Crystal & Symmetry & Functional & Remark & Result \\
\hline
Pr2CdTiO6 & No. 225 & r2SCAN & another spin order may be lower & total magnetic moment 4.05 μB/formula unit \\
CaHg2Te3 & No. 9 & r2SCAN+rVV10 & - & net magnetic moment 0.00 μB/formula unit \\
Ti6Fe2Zn & I4/mmm & r2SCAN+rVV10 & - & net magnetic moment 0.00 μB per formula unit \\
EuAl4 & No. 139 & LDA & - & total magnetic moment per formula unit 6.92 Bohr magnetons \\
mercury chromium sulfide (HgCr2S4) & No. 227 & LAK & - & net moment per formula unit 6.00 μB \\
Na2SrTeI2 & P4/nmm & r2SCAN+rVV10 & - & net magnetisation 0.00 μB per formula unit \\
Ba3Si6O9N4 & No. 143 & r2SCAN & - & total spin moment per formula unit 0.00 μB \\
LiMn4O8 & No. 166 & MS2 & another spin order may be lower & magnetic moment 11.00 μB/formula unit \\
TiNbCo6 & No. 123 & PBEsol & another spin order may be lower & net magnetic moment 5.07 μB per formula unit \\
BaDy2CuO5 & No. 62 & revPBE+D3 & in its own antiferromagnetic order; 4f moments left out & net magnetic moment 0.00 μB per formula unit \\
CaBi2S3Br2 & No. 166 & r2SCAN+rVV10 & - & total magnetic moment 0.00 μB per formula unit \\
Na3BiOsVO8 & No. 1 & r2SCAN & - & magnetic moment 0.00 μB/formula unit \\
InSb2Te & R-3m & r2SCAN+rVV10 & - & total magnetic moment 0.00 μB/formula unit \\
CoTe & P63/mmc & r2SCAN & - & magnetic moment 0.00 μB/formula unit \\
RbBa2AsO & Pnma & r2SCAN+rVV10 & - & net magnetic moment 0.00 μB/formula unit \\
NaTbO2 & No. 74 & TASK & another spin order may be lower & total spin moment 6.0 μB/formula unit \\
CaPb2O2Br2 & No. 12 & r2SCAN & - & magnetic moment 0.00 μB/formula unit \\
Si15H4 & No. 216 & PBE & - & magnetic moment 0.00 μB/formula unit \\
Fr2SeBr6 & No. 225 & r2SCAN+rVV10 & - & total magnetic moment 0.00 μB per formula unit \\
LaBi2O4I & No. 123 & r2SCAN & - & total magnetic moment 0.00 μB/formula unit \\
ilmenite-type ZnGeO3 & R-3 & optB86b-vdW & - & magnetic moment 0.00 μB/formula unit \\
Ba2LaFeO5 & No. 14 & r2SCAN+U & - & net magnetic moment 0.00 μB/formula unit \\
AuNiPd2 & No. 156 & LDA & another spin order may be lower & magnetic moment 1.10 μB/formula unit \\
VCu7 & No. 225 & HSE06 & another spin order may be lower & magnetic moment per formula unit 2.93 μB \\